DFT results

Cu₂SeI (space group R3m, rhombohedral) by rev-vdW-DF2 -> magnetic moment per formula unit 0.00 μB
Mg₃InN₃ (space group P2/m, monoclinic) by r2SCAN -> net magnetic moment 0.00 μB per formula unit
FeIr₂ (space group C2/m, monoclinic) by HSE12s (remark: not the ground state) -> magnetic moment 4.19 μB/formula unit
TlSb(PO₄)₂ (space group P-3, trigonal) by r2SCAN -> total spin moment 0.00 μB per formula unit
CsTa₈Ga₂Sb₄ (space group P4/mmm, tetragonal) by r2SCAN (remark: the magnetic order is undecided) -> total magnetic moment per formula unit 1.18 μB
BaBeI₄ (space group Pnma, orthorhombic) by r2SCAN+rVV10 -> magnetic moment per formula unit 0.00 μB
CoNi₄Cu₅ (space group P-6m2, hexagonal) by AM05 (remark: another spin order may be lower) -> magnetic moment 1.72 μB/formula unit
InGaS₂ (space group Pmn2₁, orthorhombic) by r2SCAN -> magnetic moment per formula unit 0.00 μB
LiMn₃O₆ (space group C2/m, monoclinic) by r2SCAN+U -> total magnetic moment per formula unit 0.00 μB
Bi2NbO5 (space group Immm) by r2SCAN+rVV10 -> net magnetic moment per f.u. 0.00 Bohr magnetons
BaPt₄Au (space group Cmmm, orthorhombic) by r2SCAN -> magnetic moment 0.00 μB/formula unit
AcNiSn (space group Pnma) by r2SCAN -> total spin moment 0.00 μB per formula unit
CrFePbO₅ (space group C2/m, monoclinic) by PBE+U (remark: another spin order may be lower) -> net magnetic moment per f.u. 4.0 Bohr magnetons
LaTiN2 (space group P4/nmm) by r2SCAN -> total magnetic moment per formula unit 0.00 μB
Cs₂Cu₂GeS₄ (space group C222, orthorhombic) by rev-vdW-DF2 -> total moment μ_tot 0.00 μB per formula unit
maricite sodium nickel phosphate by r2SCAN -> magnetic moment 0.00 μB per formula unit
SrB2O4 (space group Pbcn) by PBEsol -> net magnetic moment per f.u. 0.00 Bohr magnetons
Ni₂InBi₃ (space group Cmcm, orthorhombic) by r2SCAN+rVV10 -> total spin moment 0.00 μB per formula unit
calcium tin oxide (space group R-3, rhombohedral) by r2SCAN+U -> magnetic moment 0.00 μB/formula unit
Sc₄NbV₃Si₄ (space group I-42m, tetragonal) by PBEsol+SOC -> total spin moment 0.21 μB/formula unit
LaYO₂(O₂) (space group P2₁/m, monoclinic) by r2SCAN+rVV10 -> net magnetic moment per f.u. 0.00 Bohr magnetons
Rb₂CoF₄ (space group I4/mmm, tetragonal) by HSE06 (remark: other calculations of this phase find no net moment) -> total spin moment 3.00 μB/formula unit
LiSiB (space group F-43m, cubic) by r2SCAN -> total magnetic moment 0.00 μB/formula unit
MnPtS₄ (space group P2/m, monoclinic) by rev-vdW-DF2 (remark: another spin order may be lower) -> total spin moment 2.83 μB per formula unit